Calculated properties

## In3 Sc2 (space group P4/m, tetragonal)
r²SCAN results
partial DOS of Sc 3d states at EF per eV and Sc atom: 1.12
partial DOS of In 5s states at EF per eV and In atom: 0.051
partial DOS of In 5p states at EF per eV and In atom: 0.25

## Ga2 Pt1 Sr1 (space group Cmcm, orthorhombic)
r²SCAN results
partial DOS of Sr 4d states at EF per eV and Sr atom: 0.44
partial DOS of Pt 5d states at EF per eV and Pt atom: 0.24
partial DOS of Ga 4s states at EF per eV and Ga atom: 0.050
partial DOS of Ga 4p states at EF per eV and Ga atom: 0.49

## Au1 C2 Zr4 (space group Cmcm, orthorhombic)
r²SCAN results
partial DOS of Zr 4d states at EF per eV and Zr atom: 0.73
partial DOS of Au 5d states at EF per eV and Au atom: 0.16
partial DOS of C 2p states at EF per eV and C atom: 0.12

## Al3 Cu5 (space group Cmmm, orthorhombic)
r²SCAN results
partial DOS of Cu 3d states at EF per eV and Cu atom: 0.054
partial DOS of Al 3p states at EF per eV and Al atom: 0.24

## Y6NiPd (space group Pmc21)
r²SCAN results
partial DOS of Y 4d states at EF per eV and Y atom: 0.85
partial DOS of Ni 3d states at EF per eV and Ni atom: 0.25
partial DOS of Pd 4d states at EF per eV and Pd atom: 0.085

## As2 Ge1 S1 Y4 (space group P2/m, monoclinic)
r²SCAN results
partial DOS of Y 4d states at EF per eV and Y atom: 0.13
partial DOS of Ge 4s states at EF per eV and Ge atom: 0.001
partial DOS of Ge 4p states at EF per eV and Ge atom: 0.23
partial DOS of As 4s states at EF per eV and As atom: 0.001
partial DOS of As 4p states at EF per eV and As atom: 0.070
partial DOS of S 3p states at EF per eV and S atom: 0.017

## Pa1 Si2 (space group P6/mmm, hexagonal)
r²SCAN results
partial DOS of Pa 6d states at EF per eV and Pa atom: 0.42
partial DOS of Pa 5f states at EF per eV and Pa atom: 1.81
partial DOS of Si 3p states at EF per eV and Si atom: 0.19

## Co3 Ir2 Ni2 (space group C2/m, monoclinic)
r²SCAN results
partial DOS of Co 3d states at EF per eV and Co atom: 0.94
partial DOS of Ni 3d states at EF per eV and Ni atom: 0.82
partial DOS of Ir 5d states at EF per eV and Ir atom: 0.73

## Co1 La2 Ni1 Sn4 (space group Amm2, orthorhombic)
r²SCAN results
partial DOS of La 5d states at EF per eV and La atom: 0.37
partial DOS of La 4f states at EF per eV and La atom: 0.064
partial DOS of Co 3d states at EF per eV and Co atom: 0.46
partial DOS of Ni 3d states at EF per eV and Ni atom: 0.36
partial DOS of Sn 5s states at EF per eV and Sn atom: 0.022
partial DOS of Sn 5p states at EF per eV and Sn atom: 0.15

## Ag3 Cl8 Pt1 (space group C222, orthorhombic)
r²SCAN+rVV10 results
partial DOS of Ag 4d states at EF per eV and Ag atom: 0.81
partial DOS of Pt 5d states at EF per eV and Pt atom: 0.097
partial DOS of Cl 3p states at EF per eV and Cl atom: 0.37

## ordered Hf₀.₃₇₅Zr₀.₆₂₅N (space group R-3m, rhombohedral)
r²SCAN results
partial DOS of Hf 5d states at EF per eV and Hf atom: 0.34
partial DOS of Zr 4d states at EF per eV and Zr atom: 0.56
partial DOS of N 2p states at EF per eV and N atom: 0.10

## Ba1 Hf4 Se8 (space group R-3m, rhombohedral)
r²SCAN+rVV10 results
partial DOS of Ba 5d states at EF per eV and Ba atom: 0.15
partial DOS of Hf 5d states at EF per eV and Hf atom: 0.76
partial DOS of Se 4p states at EF per eV and Se atom: 0.086

## Co1 Fe7 O24 Sr8 (space group Pm-3m, cubic)
r²SCAN+U results
partial DOS of Sr 4d states at EF per eV and Sr atom: 0.002
partial DOS of Co 3d states at EF per eV and Co atom: 0.11
partial DOS of Fe 3d states at EF per eV and Fe atom: 0.11
partial DOS of O 2p states at EF per eV and O atom: 0.14

## Fe3 Zn4 (space group P6₃/m, hexagonal)
r²SCAN results
partial DOS of Fe 3d states at EF per eV and Fe atom: 0.56
partial DOS of Zn 3d states at EF per eV and Zn atom: 0.008

## Y4IrInGe4 (space group C2/m)
r²SCAN results
partial DOS of Y 4d states at EF per eV and Y atom: 0.42
partial DOS of Ir 5d states at EF per eV and Ir atom: 0.26
partial DOS of In 5s states at EF per eV and In atom: 0.020
partial DOS of In 5p states at EF per eV and In atom: 0.14
partial DOS of Ge 4s states at EF per eV and Ge atom: 0.011
partial DOS of Ge 4p states at EF per eV and Ge atom: 0.10

## Mn3 Rh1 (space group I4/mmm, tetragonal)
r²SCAN results
partial DOS of Mn 3d states at EF per eV and Mn atom: 0.33
partial DOS of Rh 4d states at EF per eV and Rh atom: 0.24

## Ni1 Sb1 Y2 (space group Amm2, orthorhombic)
r²SCAN results
partial DOS of Y 4d states at EF per eV and Y atom: 0.68
partial DOS of Ni 3d states at EF per eV and Ni atom: 0.36
partial DOS of Sb 5s states at EF per eV and Sb atom: 0.006
partial DOS of Sb 5p states at EF per eV and Sb atom: 0.088

## Ca3 Ge5 (space group P-62m, hexagonal)
r²SCAN results
partial DOS of Ca 3d states at EF per eV and Ca atom: 0.36
partial DOS of Ge 4s states at EF per eV and Ge atom: 0.025
partial DOS of Ge 4p states at EF per eV and Ge atom: 0.31

## TiMn3Pd12 (space group P4/mmm)
r²SCAN results
partial DOS of Ti 3d states at EF per eV and Ti atom: 0.53
partial DOS of Mn 3d states at EF per eV and Mn atom: 0.18
partial DOS of Pd 4d states at EF per eV and Pd atom: 0.65

## Th4OsRhTe2 (space group P2/m)
r²SCAN+rVV10 results
partial DOS of Th 6d states at EF per eV and Th atom: 0.62
partial DOS of Th 5f states at EF per eV and Th atom: 0.18
partial DOS of Os 5d states at EF per eV and Os atom: 0.059
partial DOS of Rh 4d states at EF per eV and Rh atom: 0.056
partial DOS of Te 5s states at EF per eV and Te atom: 0.012
partial DOS of Te 5p states at EF per eV and Te atom: 0.061

## Mg1 Pd3 Sn1 (space group C2/c, monoclinic)
r²SCAN results
partial DOS of Pd 4d states at EF per eV and Pd atom: 0.21
partial DOS of Sn 5s states at EF per eV and Sn atom: 0.065
partial DOS of Sn 5p states at EF per eV and Sn atom: 0.47

## CaLaIn (space group P3m1)
r²SCAN results
partial DOS of Ca 3d states at EF per eV and Ca atom: 0.078
partial DOS of La 5d states at EF per eV and La atom: 0.18
partial DOS of La 4f states at EF per eV and La atom: 0.013
partial DOS of In 5s states at EF per eV and In atom: 0.004
partial DOS of In 5p states at EF per eV and In atom: 0.085

## Ag3 Au2 La3 (space group P-62m, hexagonal)
r²SCAN results
partial DOS of La 5d states at EF per eV and La atom: 1.22
partial DOS of La 4f states at EF per eV and La atom: 0.14
partial DOS of Ag 4d states at EF per eV and Ag atom: 0.040
partial DOS of Au 5d states at EF per eV and Au atom: 0.057

## Au1 Ba8 In1 Pt2 (space group P2/m, monoclinic)
r²SCAN results
partial DOS of Ba 5d states at EF per eV and Ba atom: 0.75
partial DOS of Pt 5d states at EF per eV and Pt atom: 0.040
partial DOS of Au 5d states at EF per eV and Au atom: 0.024
partial DOS of In 5s states at EF per eV and In atom: 0.072
partial DOS of In 5p states at EF per eV and In atom: 1.28

## La3 Ni1 (space group Cmcm, orthorhombic)
r²SCAN results
partial DOS of La 5d states at EF per eV and La atom: 1.23
partial DOS of La 4f states at EF per eV and La atom: 0.13
partial DOS of Ni 3d states at EF per eV and Ni atom: 0.39

## Cu1 Ga2 La1 Rh1 (space group P4/nmm, tetragonal)
r²SCAN results
partial DOS of La 5d states at EF per eV and La atom: 0.98
partial DOS of La 4f states at EF per eV and La atom: 0.11
partial DOS of Rh 4d states at EF per eV and Rh atom: 0.62
partial DOS of Cu 3d states at EF per eV and Cu atom: 0.15
partial DOS of Ga 4s states at EF per eV and Ga atom: 0.064
partial DOS of Ga 4p states at EF per eV and Ga atom: 0.74

## TaPd4Pt4 (space group I4/mmm)
r²SCAN results
partial DOS of Ta 5d states at EF per eV and Ta atom: 0.25
partial DOS of Pd 4d states at EF per eV and Pd atom: 0.91
partial DOS of Pt 5d states at EF per eV and Pt atom: 0.95